Task: estimate the r2SCAN+U result for Ba2Cu2CrF12 (P-1).
Answer: number of 2p electrons per fluorine atom in filled states 5.7 and occupied F 2p band centre relative to the VBM -2.99 eV

Task: estimate the r2SCAN+U result for triclinic CuCrF₆ (#2).
Answer: number of 3d electrons per copper atom in filled states 9.0, occupied Cu 3d band centre relative to the VBM -3.13 eV, number of 3d electrons per chromium atom in filled states 3.6, occupied Cr 3d band centre relative to the VBM -3.38 eV, number of 2p electrons per fluorine atom in filled states 5.6 and occupied F 2p band centre relative to the VBM -3.32 eV

Task: estimate the r2SCAN+rVV10 result for Ca2Sb (P4/nmm).
Answer: number of 5s electrons per antimony atom in filled states 1.8, occupied Sb 5s band center relative to the Fermi level -9.65 eV, number of 5p electrons per antimony atom in filled states 4.9 and occupied Sb 5p band center relative to the Fermi level -2.80 eV

Q: What does DFT-r2SCAN give for monoclinic YSnF₇ (#14)?
A: The number of 2p electrons per fluorine atom in filled states is 5.6 and the occupied F 2p band centre relative to the VBM is -1.51 eV.

Q: What does DFT-r2SCAN give for Cu4ZnAl3 (Pmma)?
A: The number of 3d electrons per copper atom in filled states is 9.7, the occupied Cu 3d band center relative to the Fermi level is -4.11 eV, the number of 3d electrons per zinc atom in filled states is 9.9, the occupied Zn 3d band center relative to the Fermi level is -8.18 eV, the number of 3p electrons per aluminum atom in filled states is 2.8 and the occupied Al 3p band center relative to the Fermi level is -4.50 eV.

Task: estimate the DFT-r2SCAN result for Ba8PdPt4 (Cm).
Answer: number of 5p electrons per barium atom in filled states 6.0, occupied Ba 5p band center relative to the Fermi level -14.12 eV, number of 4d electrons per palladium atom in filled states 9.7, occupied Pd 4d band center relative to the Fermi level -2.46 eV, number of 5d electrons per platinum atom in filled states 9.5 and occupied Pt 5d band center relative to the Fermi level -2.86 eV

Task: estimate the DFT-r2SCAN result for LaCuSi3 (Cmmm).
Answer: number of 5d electrons per lanthanum atom in filled states 2.5, occupied La 5d band center relative to the Fermi level -3.05 eV, number of 4f electrons per lanthanum atom in filled states 0.2, occupied La 4f band center relative to the Fermi level -2.21 eV, number of 3d electrons per copper atom in filled states 9.6 and occupied Cu 3d band center relative to the Fermi level -4.42 eV

Q: What does DFT-r2SCAN give for hexagonal Ba₁₂Cl₅F₁₉ (#189)?
A: The number of 5p electrons per barium atom in filled states is 5.9, the occupied Ba 5p band centre relative to the VBM is -9.15 eV, the number of 3p electrons per chlorine atom in filled states is 5.8, the occupied Cl 3p band centre relative to the VBM is -0.44 eV, the number of 2p electrons per fluorine atom in filled states is 5.8 and the occupied F 2p band centre relative to the VBM is -1.56 eV.

Q: What does r2SCAN+U give for orthorhombic Na₂PuBr₆ (#58)?
A: The number of 6d electrons per plutonium atom in filled states is 2.3, the number of 5f electrons per plutonium atom in filled states is 4.9, the occupied Pu 5f band centre relative to the VBM is -1.75 eV, the number of 4p electrons per bromine atom in filled states is 5.4 and the occupied Br 4p band centre relative to the VBM is -1.16 eV.

Q: What does r2SCAN+rVV10 give for triclinic Rb₂AuSbBr₆ (#1)?
A: The number of 5p electrons per antimony atom in filled states is 2.2, the number of 4p electrons per bromine atom in filled states is 5.5 and the occupied Br 4p band centre relative to the VBM is -2.29 eV.

Q: What does DFT-r2SCAN give for Zr5Si2As2 (Cmce)?
A: The number of 4d electrons per zirconium atom in filled states is 3.2, the occupied Zr 4d band center relative to the Fermi level is -2.41 eV, the number of 3p electrons per silicon atom in filled states is 3.0, the occupied Si 3p band center relative to the Fermi level is -3.34 eV, the number of 4s electrons per arsenic atom in filled states is 1.5 and the occupied As 4s band center relative to the Fermi level is -11.70 eV.

Q: What does DFT-r2SCAN give for tetragonal Ag₁₅InSn₄ (#123)?
A: The number of 5s electrons per tin atom in filled states is 1.7, the occupied Sn 5s band center relative to the Fermi level is -7.42 eV, the number of 5p electrons per tin atom in filled states is 3.1 and the occupied Sn 5p band center relative to the Fermi level is -3.33 eV.

Task: estimate the DFT-r2SCAN result for rhombohedral LaPd₄ZnAl₂ (#166).
Answer: number of 3d electrons per zinc atom in filled states 10, occupied Zn 3d band center relative to the Fermi level -7.71 eV, number of 3p electrons per aluminum atom in filled states 2.3 and occupied Al 3p band center relative to the Fermi level -3.28 eV

Task: estimate the DFT-r2SCAN result for tetragonal CaPtAuIn₂ (#129).
Answer: number of 5d electrons per platinum atom in filled states 9.2, occupied Pt 5d band center relative to the Fermi level -3.22 eV, number of 5d electrons per gold atom in filled states 9.7, occupied Au 5d band center relative to the Fermi level -4.73 eV, number of 5s electrons per indium atom in filled states 1.3 and occupied In 5s band center relative to the Fermi level -5.86 eV

Q: What does r2SCAN+rVV10 give for OsSe2 (C2/m)?
A: The number of 5d electrons per osmium atom in filled states is 6.7, the occupied Os 5d band centre relative to the VBM is -3.09 eV, the number of 4p electrons per selenium atom in filled states is 4.2 and the occupied Se 4p band centre relative to the VBM is -3.92 eV.

Task: estimate the r2SCAN+rVV10 result for triclinic C₆H₇ClN₂O₂ (#2).
Answer: number of 2p electrons per nitrogen atom in filled states 3.6, occupied N 2p band centre relative to the VBM -5.79 eV, number of 3p electrons per chlorine atom in filled states 5.7 and occupied Cl 3p band centre relative to the VBM -1.03 eV